Compound  Space group  Method  Remark  Result
NaI3O8  P-4  DFT (r2SCAN)  signs depend on the cell's orientation  Pockels tensor component r<sub>41</sub> (electronic part) -1.74 pm/V; Pockels tensor component r<sub>51</sub> (electronic part) -1.09 pm/V; Pockels tensor component r<sub>63</sub> (electronic part) -1.46 pm/V; Pockels tensor component r<sub>13</sub> (electronic part) -0.91 pm/V
As<sub>2</sub>O<sub>9</sub>Te<sub>2</sub>  Cc, No. 9  DFT (r2SCAN)  signs depend on the cell's orientation  Pockels tensor component r<sub>33</sub> (electronic part) 0.90 pm/V; Pockels tensor component r<sub>31</sub> (electronic part) -0.35 pm/V; Pockels tensor component r<sub>62</sub> (electronic part) -0.31 pm/V; Pockels tensor component r<sub>23</sub> (electronic part) 0.32 pm/V; Pockels tensor component r<sub>53</sub> (electronic part) -0.29 pm/V; Pockels tensor component r<sub>21</sub> (electronic part) -0.35 pm/V
GeNb<sub>2</sub>O<sub>6</sub>  R3, No. 146  DFT (r2SCAN)  signs depend on the cell's orientation  Pockels tensor component r<sub>22</sub> (electronic part) 0.60 pm/V; Pockels tensor component r<sub>51</sub> (electronic part) -0.42 pm/V; Pockels tensor component r<sub>33</sub> (electronic part) 0.33 pm/V; Pockels tensor component r<sub>11</sub> (electronic part) 0.00 pm/V; Pockels tensor component r<sub>41</sub> (electronic part) 0.00 pm/V; Pockels tensor component r<sub>13</sub> (electronic part) -0.40 pm/V
SZn  P6<sub>3</sub>mc, No. 186  DFT (r2SCAN)  signs depend on the cell's orientation  Pockels tensor component r<sub>33</sub> (electronic part) -1.56 pm/V; Pockels tensor component r<sub>13</sub> (electronic part) 0.76 pm/V; Pockels tensor component r<sub>51</sub> (electronic part) 0.76 pm/V
Br<sub>4</sub>NbOTl  C2, No. 5  r2SCAN and r2SCAN+rVV10  signs depend on the cell's orientation  Pockels tensor component r<sub>22</sub> (electronic part) 2.93 pm/V; Pockels tensor component r<sub>43</sub> (electronic part) 3.20 pm/V; Pockels tensor component r<sub>32</sub> (electronic part) 2.50 pm/V; Pockels tensor component r<sub>12</sub> (electronic part) 1.28 pm/V; Pockels tensor component r<sub>61</sub> (electronic part) 1.33 pm/V; Pockels tensor component r<sub>63</sub> (electronic part) -0.61 pm/V
CdMg<sub>2</sub>Te<sub>3</sub>  Cc, No. 9  r2SCAN and r2SCAN+rVV10  signs depend on the cell's orientation  Pockels tensor component r<sub>33</sub> (electronic part) 3.20 pm/V; Pockels tensor component r<sub>21</sub> (electronic part) 2.20 pm/V; Pockels tensor component r<sub>62</sub> (electronic part) 2.19 pm/V; Pockels tensor component r<sub>11</sub> (electronic part) -2.16 pm/V; Pockels tensor component r<sub>23</sub> (electronic part) -1.56 pm/V; Pockels tensor component r<sub>42</sub> (electronic part) -1.55 pm/V
Al<sub>2</sub>Se<sub>3</sub>  Cc, No. 9  r2SCAN and r2SCAN+rVV10  signs depend on the cell's orientation  Pockels tensor component r<sub>33</sub> (electronic part) -2.47 pm/V; Pockels tensor component r<sub>21</sub> (electronic part) -1.73 pm/V; Pockels tensor component r<sub>62</sub> (electronic part) -1.70 pm/V; Pockels tensor component r<sub>23</sub> (electronic part) 1.09 pm/V; Pockels tensor component r<sub>11</sub> (electronic part) 1.62 pm/V; Pockels tensor component r<sub>42</sub> (electronic part) 1.05 pm/V
Ba<sub>2</sub>GeS<sub>5</sub>  Cm, No. 8  r2SCAN and r2SCAN+rVV10  signs depend on the cell's orientation  Pockels tensor component r<sub>33</sub> (electronic part) 3.83 pm/V; Pockels tensor component r<sub>62</sub> (electronic part) 2.30 pm/V; Pockels tensor component r<sub>21</sub> (electronic part) 2.20 pm/V; Pockels tensor component r<sub>11</sub> (electronic part) 0.32 pm/V; Pockels tensor component r<sub>13</sub> (electronic part) -0.07 pm/V; Pockels tensor component r<sub>23</sub> (electronic part) -0.35 pm/V
ordered InSe<sub>0.75</sub>S<sub>0.25</sub>  P6<sub>3</sub>mc, No. 186  r2SCAN and r2SCAN+rVV10  signs depend on the cell's orientation  Pockels tensor component r<sub>13</sub> (electronic part) 0.38 pm/V; Pockels tensor component r<sub>51</sub> (electronic part) 0.41 pm/V; Pockels tensor component r<sub>33</sub> (electronic part) 0.03 pm/V
tetragonal H<sub>2</sub>LiN  -  DFT (r2SCAN)  signs depend on the cell's orientation  Pockels tensor component r<sub>63</sub> (electronic part) 0.21 pm/V; Pockels tensor component r<sub>41</sub> (electronic part) 0.21 pm/V; Pockels tensor component r<sub>51</sub> (electronic part) -0.09 pm/V; Pockels tensor component r<sub>13</sub> (electronic part) -0.09 pm/V
ordered Ba<sub>0.5</sub>Sr<sub>0.5</sub>CuSF  P4mm, No. 99  DFT (r2SCAN)  signs depend on the cell's orientation  Pockels tensor component r<sub>13</sub> (electronic part) 0.70 pm/V; Pockels tensor component r<sub>33</sub> (electronic part) 0.03 pm/V; Pockels tensor component r<sub>51</sub> (electronic part) 0.96 pm/V
Nb<sub>2</sub>O<sub>13</sub>Se<sub>4</sub>  Pc, No. 7  DFT (r2SCAN)  signs depend on the cell's orientation  Pockels tensor component r<sub>21</sub> (electronic part) -0.10 pm/V; Pockels tensor component r<sub>42</sub> (electronic part) 0.33 pm/V; Pockels tensor component r<sub>33</sub> (electronic part) 0.63 pm/V; Pockels tensor component r<sub>23</sub> (electronic part) 0.34 pm/V; Pockels tensor component r<sub>62</sub> (electronic part) -0.09 pm/V; Pockels tensor component r<sub>53</sub> (electronic part) -0.26 pm/V
BaCa<sub>2</sub>N<sub>4</sub>W  Pmn2<sub>1</sub>, No. 31  DFT (r2SCAN)  signs depend on the cell's orientation  Pockels tensor component r<sub>33</sub> (electronic part) 1.56 pm/V; Pockels tensor component r<sub>51</sub> (electronic part) -1.31 pm/V; Pockels tensor component r<sub>42</sub> (electronic part) -1.16 pm/V; Pockels tensor component r<sub>13</sub> (electronic part) -1.28 pm/V; Pockels tensor component r<sub>23</sub> (electronic part) -1.18 pm/V
Al<sub>2</sub>GaSb<sub>3</sub>  Cc, No. 9  r2SCAN and r2SCAN+rVV10  signs depend on the cell's orientation  Pockels tensor component r<sub>33</sub> (electronic part) -3.89 pm/V; Pockels tensor component r<sub>21</sub> (electronic part) -2.68 pm/V; Pockels tensor component r<sub>62</sub> (electronic part) -2.68 pm/V; Pockels tensor component r<sub>11</sub> (electronic part) 2.68 pm/V; Pockels tensor component r<sub>51</sub> (electronic part) 1.90 pm/V; Pockels tensor component r<sub>42</sub> (electronic part) 1.90 pm/V
MoNb<sub>12</sub>O<sub>33</sub>  P1, No. 1  DFT (r2SCAN)  signs depend on the cell's orientation  Pockels tensor component r<sub>31</sub> (electronic part) -0.11 pm/V; Pockels tensor component r<sub>41</sub> (electronic part) 0.02 pm/V; Pockels tensor component r<sub>62</sub> (electronic part) 0.11 pm/V; Pockels tensor component r<sub>53</sub> (electronic part) -0.11 pm/V; Pockels tensor component r<sub>21</sub> (electronic part) 0.11 pm/V; Pockels tensor component r<sub>11</sub> (electronic part) -0.01 pm/V
In<sub>2</sub>Se<sub>3</sub>  I4<sub>1</sub>md, No. 109  r2SCAN and r2SCAN+rVV10  signs depend on the cell's orientation  Pockels tensor component r<sub>33</sub> (electronic part) -1.94 pm/V; Pockels tensor component r<sub>51</sub> (electronic part) 0.49 pm/V; Pockels tensor component r<sub>13</sub> (electronic part) 0.46 pm/V